Simulation summary

Calculations on In₂(CN₂)₃ in R3̄c with DFT (r2SCAN) yield a calculated energy gap of 2.63 eV.

With DFT (r2SCAN), we obtain for AgCuSe₃ in C2/c a mass per unit volume of 5.99 g/cm³, an energy relative to competing phases of 112 meV atom⁻¹, an E_coh of 2.89 eV per atom and an electronic density of states at the Fermi level N(E_F) of 0.39 per eV per atom.

With hybrid DFT (HSE06), we obtain for Zn₄C in Pm3̄m (remark: doubtful: it includes the strain energy of another functional's geometry) a formation energy per atom of 0.65 eV per atom.

With r²SCAN+rVV10, we obtain for AuGaSe₂ in P4₂/m an elastic stiffness C11 of 20.8 GPa, an elastic stiffness C12 of 9.3 GPa, an elastic stiffness C13 of 9.1 GPa, an elastic stiffness C33 of 61.3 GPa, an elastic stiffness C44 of 5.8 GPa and an elastic stiffness C66 of 8.8 GPa.

With DFT (r2SCAN), we obtain for a dilute Ti solute on Zr's site in rock-salt ZrN in Fm-3m a dissolution enthalpy under solute-saturated conditions of 0.42 eV, a volume change of -4.4 Å³ per solute atom and a strongest impurity–vacancy binding energy (vacancy on a neighbouring site) of 0.12 eV.

With rVV10, we obtain for CaC2-type CeC₂ a Ce spin moment of 0.00 μ_B. Measurements on it find an ordered moment of 1.74 μB (tetragonal, for Ce, 4.2 K).

Calculations on ZnSe in R3m with DFT (r2SCAN) (remark: signs depend on the cell's orientation) yield a r33 Pockels coefficient of -2.80 pm/V, a r13 Pockels coefficient of 1.35 pm/V, a r51 Pockels coefficient of 1.34 pm/V and a r22 Pockels coefficient of 0.68 pm/V.

With DFT (r2SCAN), we obtain for Rb₂Hf₃OF₁₂ in R3̄m an rms displacement of F along c at 298 K of 0.107 Å and a F RMS displacement ⊥ c at 298 K of 0.103 Å.